First-principles data

Rb2CuAuO4 (Amm2)
functional: r2SCAN meta-GGA
cell volume V (Z = 2): 331.0 Å³
volume per atom: 20.69 Å³

Li6HgBi (R-3m, No. 166)
functional: DFT (PBEsol)
unit cell volume (hexagonal axes, Z = 3): 423.1 Å³
volume per atom: 17.63 Å³

SnGe2Si5 (R-3m, No. 166)
functional: r2SCAN meta-GGA
unit cell volume (hexagonal axes): 1079 Å³
number of formula units Z: 6

NaLa3Se5 (P63/mcm, No. 193)
functional: r2SCAN meta-GGA
volume of the unit cell (18 atoms): 472.9 Å³

BaInN (P4/nmm)
functional: r2SCAN+SOC
volume of the unit cell (6 atoms): 143.7 Å³

Zr4GaC2P (P-6m2, No. 187)
functional: DFT (PBEsol)
conventional cell volume (Z = 1): 127.8 Å³

Li2AlGe (Fm-3m, No. 225)
functional: r2SCAN meta-GGA
conventional cell volume: 241.6 Å³
number of formula units Z: 4

MgCd2Hg2Te5 (Imm2, No. 44)
functional: DFT (PBEsol)
unit cell volume (20 atoms): 682.6 Å³